Computed values

MACE-MPA-0 (machine-learned potential) run on F1 Nb1 Se2 in Amm2 finished: unit cell volume (16 atoms) = 442.7 Å³
DFT (PBEsol) run on Ta5ZrC3Si3 in Cm finished: unit cell volume (Z = 2) = 336.1 Å³
MACE-MPA-0 (machine-learned potential) run on I1 Mg1 N1 Zn1 in R3m finished: unit cell volume (hexagonal axes, 12 atoms) = 209.4 Å³
SevenNet-l3i5 (machine-learned potential) run on Ge3 N8 Si2 Sn1 in Pm finished: unit cell volume = 176.3 Å³, number of formula units Z = 1
DFT (PBEsol) run on Fe1 Li1 P1 in P4/nmm finished: volume of the conventional unit cell (6 atoms) = 78.60 Å³
r2SCAN+SOC run on Mo5 Nb2 Ta1 in I4/mmm finished: unit cell volume = 262.5 Å³, number of atoms in the cell = 16
DFT (PBEsol) run on Ga1 La2 Ru2 Si1 in P4mm finished: volume of the unit cell = 128.3 Å³, number of formula units Z = 1
r2SCAN meta-GGA run on Co3 Ni3 Ru2 Ta2 Ti2 in R3m finished: volume of the conventional unit cell (hexagonal axes) = 468.4 Å³, number of atoms in the cell = 36, volume per atom = 13.01 Å³
PET-OMat-S (machine-learned potential) run on P1 Te1 Y2 in P63/mmc finished: unit cell volume = 207.3 Å³, number of atoms in the cell = 8
PET-MAD-S 1.6 (machine-learned potential) run on Ag1 Cd1 F6 La1 in P-6 finished: conventional cell volume = 121.6 Å³, number of atoms in the cell = 9, volume per atom = 13.51 Å³
DFT (PBEsol) run on Er1 Ga3 in Pm-3m finished: volume of the unit cell (Z = 1) = 72.19 Å³
EAM (force field) run on Co1 Ta2 in I4/mcm finished: conventional cell volume (Z = 4) = 188.8 Å³, volume per atom = 15.74 Å³
revTPSS run on Ge1 Pt2 Si1 Ti2 in P-4m2 finished: unit-cell volume = 102.1 Å³, number of atoms in the cell = 6
HSE06 hybrid DFT run on F1 Li1 Se1 Sr1 in P4/nmm finished: unit cell volume (8 atoms) = 152.8 Å³, volume per atom = 19.10 Å³
RPBE run on zinc-blende GaSb finished: unit cell volume = 248.5 Å³, number of atoms in the cell = 8
r2SCAN meta-GGA run on SrLa31 in Pm-3m finished: unit cell volume = 1245 Å³, number of formula units Z = 1, volume per atom = 38.92 Å³
HSE06 hybrid DFT run on cubic perovskite SrSiO3 finished: cell volume = 48.58 Å³, number of formula units Z = 1
r2SCAN meta-GGA run on Cd3 Hg3 S3 Se1 Te2 in P31m finished: volume of the conventional unit cell = 351.5 Å³, number of atoms in the cell = 12, volume per atom = 29.29 Å³
MACE-MPA-0 (machine-learned potential) run on Al4 In1 Ru5 in P4/mmm finished: unit-cell volume = 142.7 Å³, number of formula units Z = 1, volume per atom = 14.27 Å³
r2SCAN+rVV10 run on O9 Te3 W1 in P31c finished: unit-cell volume (Z = 4) = 715.5 Å³
r2SCAN meta-GGA run on MnCo5Al6 in Cmmm finished: cell volume = 281.8 Å³, number of atoms in the cell = 24
r2SCAN meta-GGA run on Bi1 In4 Sn5 in P4/mmm finished: unit cell volume = 273.9 Å³, number of atoms in the cell = 10, volume per atom = 27.39 Å³
r2SCAN+U run on BaNi2TiO6 in C2/m finished: unit cell volume (Z = 16) = 1850 Å³
DFT (PBEsol) run on Mo6 Ta2 Ti1 Zr1 in Amm2 finished: unit cell volume = 325.2 Å³, number of formula units Z = 2